compound	theory	remark	electron barrier [eV]	hole barrier [eV]
Cmcm SrSn(001) on P212121 Rb2S5(001)	r2SCAN+rVV10 with HSE06 band edges	this method failed a lab check: a barrier's change between two metals on one substrate	0.96	1.80
AlGaN2 (10-10) contacted by Ni3B	r2SCAN with HSE06 band edges	this method failed its lab check	2.08	2.10